* tetragonal Ni2RhPt3 (P4/mmm, #123): r²SCAN mean imaginary part of the interband dielectric function from 800 to 2500 nm 51
* Fe5Pt (Cmmm): r²SCAN mean imaginary part of the interband dielectric function from 800 to 2500 nm 31
* Sr2HfZrAs4 (P2/m): r²SCAN mean imaginary part of the interband dielectric function from 800 to 2500 nm 10
* hexagonal TaVSi (P-62m, #189): r²SCAN mean imaginary part of the interband dielectric function from 800 to 2500 nm 32